Calculated properties

| Compound | Space group | Method | Result |
|---|---|---|---|
| L21 PrAg2In | - | r²SCAN | volumetric mass density 8.66 g/cm3; decomposition energy (negative if stable) -17 meV per atom; D(E_F) 0.33 per eV per atom |
| LiMgGe | F-43m | r²SCAN | volumetric mass density 2.79 g/cm3; decomposition energy (negative if stable) 156 meV per atom; E_coh per atom 2.60 eV per atom; D(E_F) 0.55 per eV per atom |
| Ba3Fe4CrO12 | R3 | r2SCAN+U | volumetric mass density 4.55 g/cm3; decomposition energy (negative if stable) 18 meV per atom |
| Tb2Al3C3H2 | R3m | r²SCAN | volumetric mass density 5.95 g/cm3; D(E_F) 0.198 per eV per atom |
| NaBi2 | P4/mmm | r2SCAN+rVV10 | volumetric mass density 8.10 g/cm3; decomposition energy (negative if stable) 79 meV per atom; E_coh per atom 2.25 eV per atom; D(E_F) 0.43 per eV per atom |
| MgBe2Cl6 | Fdd2 | PBE | volumetric mass density 1.62 g/cm3; E_coh per atom 3.53 eV per atom |
| TiMoAl | P63/mmc | r²SCAN | volumetric mass density 6.08 g/cm3; decomposition energy (negative if stable) 62 meV per atom; E_coh per atom 4.93 eV per atom; D(E_F) 0.53 per eV per atom |
| CePtN | Cmcm | r²SCAN | volumetric mass density 10.99 g/cm3; E_coh per atom 5.87 eV per atom; D(E_F) 0.211 per eV per atom |
| GePSe | C2 | r2SCAN+rVV10 | volumetric mass density 4.03 g/cm3; decomposition energy (negative if stable) 6 meV per atom; E_coh per atom 3.60 eV per atom |
| LaCeIr4P4 | P4mm | r²SCAN | volumetric mass density 11.61 g/cm3; E_coh per atom 6.14 eV per atom; D(E_F) 0.43 per eV per atom |
| Nb6GaSn | Pm-3 | PBEsol | volumetric mass density 8.868 g/cm3; mean NN distance 2.614 Å; cell length a 5.188 Å; mean Sn–neighbor distance (12 nearest neighbors) 2.918 Å; mean Ga–neighbor distance (12 nearest neighbors) 2.884 Å |
| KBa2CrTe5 | P2_1/m | r2SCAN+rVV10 | volumetric mass density 5.52 g/cm3; E_coh per atom 3.67 eV per atom; D(E_F) 0.192 per eV per atom |
| MnSbS2Br | C2/m | r2SCAN+rVV10 | volumetric mass density 4.67 g/cm3; decomposition energy (negative if stable) -28 meV per atom; E_coh per atom 3.56 eV per atom |
| Y2FeC4 | Ibam | r2SCAN+rVV10 | volumetric mass density 5.23 g/cm3; decomposition energy (negative if stable) 1 meV per atom; E_coh per atom 6.72 eV per atom; D(E_F) 0.07 per eV per atom |
| CsBeAs | P6_3/mmc | r²SCAN | volumetric mass density 4.54 g/cm3; decomposition energy (negative if stable) 119 meV per atom; E_coh per atom 2.91 eV per atom |
| Ta2CN2 | Cmcm | PBE | volumetric mass density 12.14 g/cm3; decomposition energy (negative if stable) 492 meV per atom; E_coh per atom 7.38 eV per atom; D(E_F) 0.13 per eV per atom |